crystal, symmetry, system, theory, remark, result
2H-WS2, P63/mmc, O on S's site next to a vacancy of W, r²SCAN, O_S–v_W(-3) may not be converged, (-2/-3) defect level above the top of the valence band 1.18 eV
Cr4Ir5Zn, P4/mmm, -, r²SCAN, -, 3d-projected electron count per Cr site in the occupied bands 5.0; normalized first moment of the occupied Cr 3d projected density of states about EF -2.08 eV; 5d-projected electron count per Ir site in the occupied bands 8.0; normalized first moment of the occupied Ir 5d projected density of states about EF -3.13 eV; 3d-projected electron count per Zn site in the occupied bands 9.9; normalized first moment of the occupied Zn 3d projected density of states about EF -7.28 eV
WAs2, C2/m, -, r²SCAN, -, K0 160 GPa
C9H6AuClN3PS3, P-1, -, r2SCAN+rVV10, -, 5d-projected electron count per Au site in the occupied bands 9.6; normalized first moment of the occupied Au 5d projected density of states about the VBM -2.06 eV; 2p-projected electron count per C site in the occupied bands 2.8; normalized first moment of the occupied C 2p projected density of states about the VBM -4.62 eV; 3p-projected electron count per P site in the occupied bands 2.6; normalized first moment of the occupied P 3p projected density of states about the VBM -4.96 eV
Li7Sr2CuN4, Imm2, -, r²SCAN, -, E_form -0.51 eV/atom
MgAgIn, I4mm, -, r²SCAN, -, E_form -0.12 eV/atom
La2Rh2AuSi3, Amm2, -, r²SCAN, -, interband contribution to ε2 at 3 eV 13; interband contribution to ε2 at 5 eV 9.3
MgPSe2S, C2/m, -, r2SCAN+rVV10, -, average second-order on-site IFC of Mg atoms 75 N/m; average second-order on-site IFC of P atoms 337 N/m; average second-order on-site IFC of Se atoms 130 N/m; average second-order on-site IFC of S atoms 150 N/m